{"formula": "Zn4AgLa5", "sg": "P4/mmm", "xc": "r²SCAN", "ΔE_hull [meV per atom]": 0.0, "energy of cohesion [eV atom⁻¹]": 3.16, "DOS at EF [per eV per atom]": 0.92, "Sommerfeld parameter γ from the bare DOS at EF [mJ/(mol K²)]": 21.7, "calculated density [g/cm³]": 6.62}
{"formula": "Rh2RuLa4", "sg": "C2/m", "xc": "r²SCAN", "ΔE_hull [meV per atom]": 38, "energy of cohesion [eV atom⁻¹]": 5.26, "DOS at EF [per eV per atom]": 0.50, "Sommerfeld parameter γ from the bare DOS at EF [mJ/(mol K²)]": 8.26, "calculated density [g/cm³]": 7.97}
{"formula": "AuAg2Ca4", "sg": "R-3m", "xc": "r²SCAN", "ΔE_hull [meV per atom]": 84, "energy of cohesion [eV atom⁻¹]": 2.87, "DOS at EF [per eV per atom]": 0.92, "Sommerfeld parameter γ from the bare DOS at EF [mJ/(mol K²)]": 15.19, "calculated density [g/cm³]": 4.89, "spin-orbit-corrected formation energy per atom [eV atom⁻¹]": -0.379}
{"formula": "In3CuRh4", "sg": "P4/mmm", "xc": "r²SCAN", "ΔE_hull [meV per atom]": 11, "energy of cohesion [eV atom⁻¹]": 4.50, "DOS at EF [per eV per atom]": 0.41, "Sommerfeld parameter γ from the bare DOS at EF [mJ/(mol K²)]": 7.68, "calculated density [g/cm³]": 10.97}
{"formula": "TaSeS", "sg": "P3m1", "xc": "r²SCAN+rVV10", "ΔE_hull [meV per atom]": 33, "energy of cohesion [eV atom⁻¹]": 5.75, "DOS at EF [per eV per atom]": 0.52, "Sommerfeld parameter γ from the bare DOS at EF [mJ/(mol K²)]": 3.69, "calculated density [g/cm³]": 7.79, "spin-orbit-corrected formation energy per atom [eV atom⁻¹]": -1.040}
{"formula": "SnSc3CN", "sg": "P-3m1", "xc": "r²SCAN", "ΔE_hull [meV per atom]": 80, "energy of cohesion [eV atom⁻¹]": 5.79, "DOS at EF [per eV per atom]": 0.33, "Sommerfeld parameter γ from the bare DOS at EF [mJ/(mol K²)]": 4.68, "calculated density [g/cm³]": 4.88, "spin-orbit-corrected formation energy per atom [eV atom⁻¹]": -1.170}
{"formula": "Zr2ScMnS6", "sg": "R3", "xc": "r²SCAN", "ΔE_hull [meV per atom]": 83, "energy of cohesion [eV atom⁻¹]": 5.34, "DOS at EF [per eV per atom]": 0.29, "Sommerfeld parameter γ from the bare DOS at EF [mJ/(mol K²)]": 7.0, "calculated density [g/cm³]": 3.76}
{"formula": "Mo3Nb2Ti2", "sg": "C2/m", "xc": "r²SCAN", "ΔE_hull [meV per atom]": 4, "energy of cohesion [eV atom⁻¹]": 5.70, "DOS at EF [per eV per atom]": 0.96, "Sommerfeld parameter γ from the bare DOS at EF [mJ/(mol K²)]": 15.89, "calculated density [g/cm³]": 8.21}
{"formula": "AgYGe2", "sg": "P4/mmm", "xc": "r²SCAN", "ΔE_hull [meV per atom]": 166, "energy of cohesion [eV atom⁻¹]": 4.06, "DOS at EF [per eV per atom]": 0.39, "Sommerfeld parameter γ from the bare DOS at EF [mJ/(mol K²)]": 3.68, "calculated density [g/cm³]": 7.17}
{"formula": "Al2WV6", "sg": "P-31m", "xc": "r²SCAN", "ΔE_hull [meV per atom]": 120, "energy of cohesion [eV atom⁻¹]": 4.93, "DOS at EF [per eV per atom]": 1.07, "Sommerfeld parameter γ from the bare DOS at EF [mJ/(mol K²)]": 22.77, "calculated density [g/cm³]": 7.12, "spin-orbit-corrected formation energy per atom [eV atom⁻¹]": -0.129}
{"formula": "Co3LaB", "sg": "Imma", "xc": "r²SCAN", "ΔE_hull [meV per atom]": 116, "energy of cohesion [eV atom⁻¹]": 4.98, "DOS at EF [per eV per atom]": 0.61, "Sommerfeld parameter γ from the bare DOS at EF [mJ/(mol K²)]": 7.25, "calculated density [g/cm³]": 7.38}
{"formula": "Ga3Zn", "sg": "P4/mmm", "xc": "r²SCAN", "ΔE_hull [meV per atom]": 122, "energy of cohesion [eV atom⁻¹]": 2.38, "DOS at EF [per eV per atom]": 0.33, "Sommerfeld parameter γ from the bare DOS at EF [mJ/(mol K²)]": 3.08, "calculated density [g/cm³]": 6.76}